Simulation summary

We ran r2SCAN meta-GGA on La4RhO7 (space group C2/m) and found that its elastic constant C44 is 35.8 GPa, its elastic constant C55 is 56.9 GPa, its elastic constant C66 is 75.7 GPa, its elastic constant C15 is 0.0 GPa, its elastic constant C25 is -7.7 GPa and its elastic constant C35 is 15.6 GPa.
When BaAsS3 (space group P21/c) is calculated with r²SCAN+rVV10, the elastic constant C44 is 20.7 GPa, the elastic constant C55 is 19.5 GPa, the elastic constant C66 is 12.3 GPa, the elastic constant C15 is -3.4 GPa, the elastic constant C25 is 0.1 GPa and the elastic constant C35 is -0.4 GPa.
When Ca2LaNi4Al2 (space group C2/m) is calculated with r2SCAN meta-GGA, the elastic constant C11 is 95.4 GPa, the elastic constant C12 is 46.4 GPa, the elastic constant C13 is 51.1 GPa, the elastic constant C22 is 128 GPa, the elastic constant C23 is 55.5 GPa and the elastic constant C33 is 107 GPa.
When CaSe₆Sn₅ (space group C2/m) is calculated with r²SCAN+rVV10, the elastic constant C11 is 93.9 GPa, the elastic constant C12 is 27.4 GPa, the elastic constant C13 is 42.0 GPa, the elastic constant C22 is 93.0 GPa, the elastic constant C23 is 42.4 GPa and the elastic constant C33 is 78.8 GPa.
When Ti6InSb (space group Amm2) is calculated with r2SCAN meta-GGA, the elastic constant C11 is 216 GPa, the elastic constant C12 is 77.5 GPa, the elastic constant C13 is 60.1 GPa, the elastic constant C22 is 173 GPa, the elastic constant C23 is 82.2 GPa and the elastic constant C33 is 195 GPa.
We ran r2SCAN meta-GGA on CrH₂ (space group I4/mmm) and found that its elastic constant C11 is 183 GPa, its elastic constant C12 is 74.6 GPa, its elastic constant C13 is 44.2 GPa, its elastic constant C33 is 207 GPa, its elastic constant C44 is 55.9 GPa and its elastic constant C66 is 68.2 GPa.
When MnPdSb4 (space group P2/m) is calculated with r2SCAN meta-GGA, the elastic constant C11 is 98.2 GPa, the elastic constant C12 is 67.5 GPa, the elastic constant C13 is 44.5 GPa, the elastic constant C22 is 69.9 GPa, the elastic constant C23 is 32.7 GPa and the elastic constant C33 is 146 GPa.
We ran r2SCAN meta-GGA on LaSi₄Sr₂ (space group Immm) and found that its elastic constant C11 is 115 GPa, its elastic constant C12 is 40.7 GPa, its elastic constant C13 is 28.5 GPa, its elastic constant C22 is 105 GPa, its elastic constant C23 is 29.6 GPa and its elastic constant C33 is 109 GPa.
We ran r2SCAN meta-GGA on CuFeSb₄ (space group P2/m) and found that its elastic constant C11 is 107 GPa, its elastic constant C12 is 74.0 GPa, its elastic constant C13 is 43.1 GPa, its elastic constant C22 is 72.5 GPa, its elastic constant C23 is 35.5 GPa and its elastic constant C33 is 159 GPa.
When Br₅Rb₄Tl (space group I4/m) is calculated with r²SCAN+rVV10, the elastic constant C11 is 37.1 GPa, the elastic constant C12 is 9.8 GPa, the elastic constant C13 is 3.9 GPa, the elastic constant C33 is 42.7 GPa, the elastic constant C44 is 3.2 GPa and the elastic constant C66 is 9.1 GPa.
We ran r2SCAN meta-GGA on Mg5NiAg4 (space group P4/mmm) and found that its elastic constant C11 is 98.7 GPa, its elastic constant C12 is 60.0 GPa, its elastic constant C13 is 68.6 GPa, its elastic constant C33 is 83.3 GPa, its elastic constant C44 is 58.3 GPa and its elastic constant C66 is 50.9 GPa.
We ran r2SCAN meta-GGA on MnNi₃Zn₄ (space group Immm) and found that its elastic constant C11 is 170 GPa, its elastic constant C12 is 148 GPa, its elastic constant C13 is 128 GPa, its elastic constant C22 is 200 GPa, its elastic constant C23 is 90.5 GPa and its elastic constant C33 is 207 GPa.
When Co₄Ti₅Zn (space group P4/mmm) is calculated with r2SCAN meta-GGA, the elastic constant C11 is 250 GPa, the elastic constant C12 is 99.5 GPa, the elastic constant C13 is 113 GPa, the elastic constant C33 is 209 GPa, the elastic constant C44 is 93.9 GPa and the elastic constant C66 is 86.7 GPa.
We ran r2SCAN meta-GGA on Mo₃Si₄Tm₂ (space group P2₁/c) and found that its elastic constant C46 is 3.1 GPa.
We ran r²SCAN+rVV10 on C₁₂H₃₈B₄N₂O₆ (space group P-1) and found that its elastic constant C11 is 19.2 GPa, its elastic constant C12 is 6.4 GPa, its elastic constant C13 is 8.4 GPa, its elastic constant C22 is 18.6 GPa, its elastic constant C23 is 7.3 GPa and its elastic constant C33 is 21.6 GPa.
When HfSi₂Ta₂ (space group P4/mbm) is calculated with r2SCAN meta-GGA, the elastic constant C11 is 397 GPa, the elastic constant C12 is 91.8 GPa, the elastic constant C13 is 125 GPa, the elastic constant C33 is 331 GPa, the elastic constant C44 is 141 GPa and the elastic constant C66 is 126 GPa.